* BaHP (R3m, no. 160): DFT (r2SCAN) heat of formation -0.91 eV per atom
* C3Ga3Nb2Sc4 (C2/c, no. 15): DFT (r2SCAN) heat of formation -0.71 eV per atom
* Ba2CuP2 (Cmc21, no. 36): DFT (PBEsol) heat of formation -0.77 eV per atom
* ClI2La (P21/m, no. 11): r2SCAN+rVV10 heat of formation -2.14 eV per atom
* Ba3Fe2InO8 (P-3m1, no. 164): r2SCAN+U heat of formation -2.27 eV per atom
* ZrMn3P2 (C2/m): DFT (r2SCAN) heat of formation -0.78 eV per atom
* Al2RhSi2 (C2/m, no. 12): DFT (r2SCAN) heat of formation -0.38 eV per atom
* PRh3Sr4 (Pmm2, no. 25): rMS-RPBEl heat of formation -0.38 eV per atom